Calculated properties

Within MACE-MPA-0 (machine-learned potential), HfNbTa2Ge2 [#63] (remark: doubtful: the cell and its end members may not have kept one structure) is found to have a formation energy referenced to the I4/mmm phases of HfTaGe and NbTaGe of -10.92 meV/atom.